formula	symmetry	theory	remark	result
C18H10Cl2O2S2	P-1	r²SCAN+D3(BJ)	-	volume of the conventional unit cell (Z = 1) 373.2 Å³
BaPdAs	P-6m2	r²SCAN+rVV10	-	conventional cell volume (3 atoms) 77.34 Å³
rock-salt InTe	-	PBEsol	-	cell volume V 233.9 Å³; number of atoms in the cell 8
MgAg14Au	Amm2	r2SCAN	-	cell volume 554.6 Å³; number of formula units Z 2
ScReNi4	F-43m	MACE-MPA-0 (machine-learned potential)	-	cell volume V 310.4 Å³; number of formula units Z 4
Co3InSn2	P4mm	r²SCAN+rVV10	-	volume of the conventional unit cell (6 atoms) 101.5 Å³; volume per atom 16.92 Å³
CuCo	P-6m2	MACE-MPA-0 (machine-learned potential)	-	volume of the unit cell (2 atoms) 22.88 Å³; volume per atom 11.44 Å³
LuAuS2	R-3m	r2SCAN	-	volume of the unit cell (hexagonal axes) 300.7 Å³; number of atoms in the cell 12
In3AlN2As2	P3m1	PBEsol+D3(BJ)	-	unit cell volume 155.9 Å³; number of formula units Z 1
andradite (Ca3Fe2Si3O12)	-	r²SCAN+D3	-	cell volume V (160 atoms) 1739 Å³; volume per atom 10.87 Å³
chalcopyrite-type LiPN2	-	r²SCAN+rVV10	-	unit cell volume (Z = 4) 147.7 Å³
Sn4CdPbS2Te4	Cm	PBEsol	-	conventional cell volume (Z = 2) 675.6 Å³
2H-NbSe2	-	rev-vdW-DF2	doubtful: a label or description may not fit the structure that was computed	volume of the conventional unit cell (6 atoms) 132.5 Å³
ZrCoSi	Pnma	r2SCAN	-	volume of the unit cell (Z = 4) 175.5 Å³
Mg6Ga2N	Fm-3m	r2SCAN	-	unit cell volume (36 atoms) 630.9 Å³
cubic CdSe	F-43m	revPBE+D3(BJ)	-	conventional cell volume 226.5 Å³; number of formula units Z 4; volume per atom 28.32 Å³
popovite (Cu5O2(AsO4)2)	-	r²SCAN+U	-	volume of the unit cell 203.3 Å³; number of formula units Z 1
Mg3Pd2Al7	R-3m	r2SCAN	-	volume of the conventional unit cell (hexagonal axes) 628.9 Å³; number of formula units Z 3
MnPdGe	Ima2	r2SCAN	-	cell volume V (36 atoms) 553.3 Å³
TiWS4	Cm	r²SCAN+rVV10	-	unit-cell volume (156 atoms) 2877 Å³
Ho2Ni3B6	Cmmm	PBE	-	unit cell volume (Z = 2) 229.9 Å³; volume per atom 10.45 Å³
RbNa5As2	P3m1	LDA	-	cell volume V 212.7 Å³; number of formula units Z 1
Ti4CO2N	P4/mmm	r2SCAN	-	unit cell volume (16 atoms) 156.1 Å³
MoFe3	Cmcm	MACE-MPA-0 (machine-learned potential)	-	conventional cell volume (16 atoms) 201.0 Å³
Zr2InN	P63/mmc	MACE-MPA-0 (machine-learned potential)	-	conventional cell volume (8 atoms) 140.4 Å³
Sc3Cu	Pnma	r²SCAN+rVV10	-	unit-cell volume 330.9 Å³; number of formula units Z 4; volume per atom 20.68 Å³
Pt2SiGe	Pmc21	PBEsol	-	volume of the unit cell 124.7 Å³; number of formula units Z 2
Zr2PtS4Se2	C2/m	rVV10	-	volume of the unit cell (Z = 2) 413.4 Å³
BaTaO3	R-3m	PBEsol	-	unit cell volume (hexagonal axes) 204.2 Å³; number of atoms in the cell 15; volume per atom 13.61 Å³
Cr3W2	C2/m	BEEF-vdW	-	volume of the conventional unit cell (20 atoms) 271.7 Å³
Ga4AsBi3	I-42m	HSE06	-	unit cell volume 471.9 Å³; number of atoms in the cell 16; volume per atom 29.49 Å³
MnAg8Cu2	C2/m	PET-OMat-S (machine-learned potential)	-	conventional cell volume 363.0 Å³; number of atoms in the cell 22; volume per atom 16.50 Å³